Q: What does r²SCAN give for Y4InGaO in Cmcm?
A: The energy above hull is 77 meV/atom, the cohesive energy is 4.81 eV/atom, the states at Fermi level is 0.18 per eV per atom, the unenhanced Sommerfeld coefficient is 3.01 mJ/(mol K²) and the density is 5.44 g/cm³.

Q: What does r²SCAN give for Bi5Fe2O12 in C2/m?
A: The energy above hull is 43 meV/atom, the cohesive energy is 4.15 eV/atom, the states at Fermi level is 0.20 per eV per atom, the unenhanced Sommerfeld coefficient is 9.1 mJ/(mol K²), the density is 8.61 g/cm³ and the formation energy with spin-orbit coupling is -1.138 eV/atom.

Q: What does PBEsol+DMFT give for La2RuGaSb in P4/mmm?
A: The electronic heat capacity coefficient γ is 4.905 mJ/(mol K²).

Task: estimate the r²SCAN result for ZnGa in C2/m.
Answer: energy above hull 67 meV/atom, cohesive energy 2.09 eV/atom, states at Fermi level 0.27 per eV per atom, unenhanced Sommerfeld coefficient 1.26 mJ/(mol K²) and density 6.87 g/cm³

Q: What does r²SCAN give for TaMnSi2 in Immm?
A: The energy above hull is 20 meV/atom, the cohesive energy is 5.58 eV/atom, the states at Fermi level is 0.36 per eV per atom, the unenhanced Sommerfeld coefficient is 3.44 mJ/(mol K²), the density is 9.13 g/cm³ and the formation energy with spin-orbit coupling is -0.452 eV/atom.

Q: What does r2SCAN+rVV10 give for SnSbAs in Imm2?
A: The energy above hull is 44 meV/atom, the cohesive energy is 3.13 eV/atom, the states at Fermi level is 0.29 per eV per atom, the unenhanced Sommerfeld coefficient is 2.04 mJ/(mol K²), the density is 6.63 g/cm³ and the formation energy with spin-orbit coupling is -0.016 eV/atom.

Q: What does r²SCAN give for BaSrNi4Si2 in P-6m2?
A: The energy above hull is 23 meV/atom, the cohesive energy is 4.44 eV/atom, the states at Fermi level is 0.62 per eV per atom, the unenhanced Sommerfeld coefficient is 11.60 mJ/(mol K²) and the density is 5.64 g/cm³.

Task: estimate the r²SCAN result for Ti3GaB4 in Pmmm.
Answer: energy above hull 67 meV/atom, cohesive energy 6.11 eV/atom, states at Fermi level 0.29 per eV per atom, unenhanced Sommerfeld coefficient 5.44 mJ/(mol K²) and density 5.24 g/cm³

Task: estimate the PBEsol+DMFT result for Mo5NbRh2 in P-4m2.
Answer: electronic heat capacity coefficient γ 26.664 mJ/(mol K²)

Q: What does PBEsol give for LaAlSi in I4_1md?
A: The lowest optical phonon at the zone centre (negative if imaginary) is 111.8 cm⁻¹, the mean linear thermal expansion coefficient at 300 K is 9.173 10⁻⁶/K, the thermal expansion coefficient across the c axis at 300 K is 10.42 10⁻⁶/K, the thermal expansion coefficient along the c axis at 300 K is 6.673 10⁻⁶/K, the mean Grüneisen parameter at 300 K is 1.386 and the heat capacity at constant pressure at 300 K is 68.13 J/(mol K).

Task: estimate the r²SCAN result for EuAu2Ge2 in I4/mmm.
Answer: energy above hull 0.0 meV/atom, cohesive energy 3.90 eV/atom, states at Fermi level 0.44 per eV per atom, unenhanced Sommerfeld coefficient 5.20 mJ/(mol K²), density 11.02 g/cm³ and formation energy with spin-orbit coupling -0.549 eV/atom

Task: estimate the PBEsol+DMFT result for cubic niobium(IV) carbide (NbC).
Answer: electronic heat capacity coefficient γ 1.826 mJ/(mol K²)
Experiment gives it a Sommerfeld coefficient of 2.6 mJ/(mol K²) (low-temperature specific heat).

Task: estimate the r2SCAN+rVV10 result for BaLaPd2Sb2 in P-3m1.
Answer: energy above hull 0.0 meV/atom, cohesive energy 4.65 eV/atom, states at Fermi level 0.27 per eV per atom, unenhanced Sommerfeld coefficient 3.84 mJ/(mol K²), density 7.38 g/cm³ and formation energy with spin-orbit coupling -1.159 eV/atom

Q: What does r²SCAN give for Y3RhPt2Zn2Sn in Amm2?
A: The energy above hull is 31 meV/atom, the cohesive energy is 4.91 eV/atom, the states at Fermi level is 0.62 per eV per atom, the unenhanced Sommerfeld coefficient is 13.23 mJ/(mol K²), the density is 9.28 g/cm³ and the formation energy with spin-orbit coupling is -0.967 eV/atom.

Q: What does r²SCAN give for La3CS2 in Fddd?
A: The energy above hull is 8 meV/atom, the cohesive energy is 5.95 eV/atom, the states at Fermi level is 0.29 per eV per atom, the unenhanced Sommerfeld coefficient is 4.14 mJ/(mol K²) and the density is 5.62 g/cm³.

Q: What does r²SCAN give for V6Mo5Ni in Immm?
A: The energy above hull is 29 meV/atom, the cohesive energy is 5.19 eV/atom, the states at Fermi level is 0.57 per eV per atom, the unenhanced Sommerfeld coefficient is 16.0 mJ/(mol K²) and the density is 8.39 g/cm³.

Q: What does PBEsol+DMFT give for CoNiRu6 in Cmmm (at the lattice parameters of CoNiCu6)?
A: The electronic heat capacity coefficient γ is 52.880 mJ/(mol K²).

Task: estimate the r²SCAN result for Ba2Mg4In3Al in P-4m2.
Answer: energy above hull 58 meV/atom, cohesive energy 2.48 eV/atom, states at Fermi level 0.54 per eV per atom, unenhanced Sommerfeld coefficient 12.7 mJ/(mol K²) and density 4.21 g/cm³

Task: estimate the r²SCAN result for EuPt2 in Fd-3m.
Answer: vibrational entropy (50 K) 21.6 J/(mol K), vibrational entropy (100 K) 57.3 J/(mol K), vibrational entropy (200 K) 103.8 J/(mol K), vibrational entropy (298 K) 132.6 J/(mol K), vibrational entropy (600 K) 184.2 J/(mol K) and vibrational entropy (1000 K) 222.3 J/(mol K)

Task: estimate the PBEsol+DMFT result for NiMoP2 in P6_3/mmc.
Answer: electronic heat capacity coefficient γ 2.724 mJ/(mol K²)

Q: What does PBEsol+DMFT give for Ca2Rh3As in R-3m (-1% biaxial strain in the (0001) plane)?
A: The electronic heat capacity coefficient γ is 7.662 mJ/(mol K²).

Task: estimate the r2SCAN+rVV10 result for In0.41Si0.24Sn0.23Mg0.12O1.68 glass (remark: a learned potential made the glass).
Answer: vibrational entropy at 300 K 2.30 k_B per atom and zero-point energy 75.2 meV/atom

Task: estimate the PBEsol+DMFT result for Pt5NiSnSi2 in I-4m2.
Answer: electronic heat capacity coefficient γ 7.164 mJ/(mol K²)

Task: estimate the PBEsol+DMFT result for dititanium nitride (Ti2N) in Pnnm (at the lattice parameters of Hf2N).
Answer: electronic heat capacity coefficient γ 5.967 mJ/(mol K²)

Task: estimate the r²SCAN result for MgNi5Al4 in P4/mmm.
Answer: energy above hull 4 meV/atom, cohesive energy 4.51 eV/atom, states at Fermi level 0.46 per eV per atom, unenhanced Sommerfeld coefficient 11.0 mJ/(mol K²) and density 5.82 g/cm³

Q: What does r²SCAN give for CoRhPt2 in P4/mmm?
A: The energy above hull is 17 meV/atom, the cohesive energy is 5.48 eV/atom, the states at Fermi level is 0.93 per eV per atom, the unenhanced Sommerfeld coefficient is 8.80 mJ/(mol K²), the density is 16.32 g/cm³ and the formation energy with spin-orbit coupling is -0.094 eV/atom.

Task: estimate the PBEsol+DMFT result for WRh3 in P6_3/mmc.
Answer: electronic heat capacity coefficient γ 7.940 mJ/(mol K²)

Q: What does PBEsol+DMFT give for Mn7Ru in I4/mmm?
A: The electronic heat capacity coefficient γ is 61.632 mJ/(mol K²).

Task: estimate the r²SCAN result for Cs2B6H6 in Fm-3m.
Answer: vibrational entropy (50 K) 46 J/(mol K), vibrational entropy (100 K) 98 J/(mol K), vibrational entropy (200 K) 168 J/(mol K), vibrational entropy (298 K) 225 J/(mol K), vibrational entropy (600 K) 371 J/(mol K) and vibrational entropy (1000 K) 511 J/(mol K)

Q: What does r²SCAN give for NbIrGa in P-6m2?
A: The energy above hull is 16 meV/atom, the cohesive energy is 6.08 eV/atom, the states at Fermi level is 0.37 per eV per atom, the unenhanced Sommerfeld coefficient is 2.61 mJ/(mol K²), the density is 12.74 g/cm³ and the formation energy with spin-orbit coupling is -0.617 eV/atom.

Q: What does PBEsol+DMFT give for ZrTiVN3 in P3m1 (under biaxial strain of -3% in the (11-20) plane)?
A: The electronic heat capacity coefficient γ is 16.404 mJ/(mol K²).

Q: What does PBEsol+DMFT give for TaCo2Sb2 in P-3m1?
A: The electronic heat capacity coefficient γ is 9.410 mJ/(mol K²).